First-principles data

Within r2SCAN+SOC, NbRh2Hg in I4/mmm is found to have a conventional cell volume (Z = 2) of 127.1 Å³.
Within DFT-r2SCAN, SrNiRhGe2 in I-4m2 is found to have a conventional cell volume of 185.1 Å³, a number of formula units Z of 2 and a volume per atom of 18.51 Å³.
rocksalt LaAs in Fm-3m was studied in DFT-r2SCAN, where its conventional cell volume equals 238.5 Å³ and its number of formula units Z equals 4.
Within DFT-r2SCAN, BaAlAu2Zn in I-4m2 is found to have a conventional cell volume (10 atoms) of 230.5 Å³.
CsCu3Se2 in C2/c was studied in DFT-HSE06, where its conventional cell volume equals 783.1 Å³ and its number of atoms in the cell equals 24.
Sc2Cu3 in I4/mmm was studied in SG4, where its conventional cell volume (Z = 2) equals 155.1 Å³ and its volume per atom equals 15.51 Å³.
HfS2 in Pca21 was studied in DFT-r2SCAN, where its conventional cell volume equals 235.6 Å³, its number of atoms in the cell equals 12 and its volume per atom equals 19.63 Å³.
YRu4Sn6 in I-42m was studied in DFT-r2SCAN, where its conventional cell volume equals 462.0 Å³, its number of formula units Z equals 2 and its volume per atom equals 21.00 Å³.
Ni3Cu in P4/mmm was studied in DFT-HSE06, where its conventional cell volume equals 44.40 Å³ and its number of atoms in the cell equals 4.
Within r2SCAN+rVV10, SrCeBr6 in C2/m is found to have a conventional cell volume (Z = 2) of 579.5 Å³ and a volume per atom of 36.22 Å³.
HfPdCuIn in F-43m was studied in vdW-DF3-opt2, where its conventional cell volume equals 267.5 Å³, its number of atoms in the cell equals 16 and its volume per atom equals 16.72 Å³.
Within DFT-PBEsol, WMoAgAl5 in P4/mmm is found to have a conventional cell volume (8 atoms) of 121.4 Å³.
Ga2Al3Se8 in C2/m was studied in MACE-MPA-0 (machine-learned potential), where its conventional cell volume equals 592.3 Å³, its number of formula units Z equals 2 and its volume per atom equals 22.78 Å³.
Within r2SCAN+rVV10, HBO2 in P212121 is found to have a conventional cell volume (16 atoms) of 108.3 Å³.
Na4W11Si18 in I4/mmm was studied in r2SCAN+rVV10, where its conventional cell volume (Z = 2) equals 1029 Å³ and its volume per atom equals 15.59 Å³.
BaPtIn2Sn in I4mm was studied in DFT-r2SCAN, where its conventional cell volume equals 270.9 Å³, its number of atoms in the cell equals 10 and its volume per atom equals 27.09 Å³.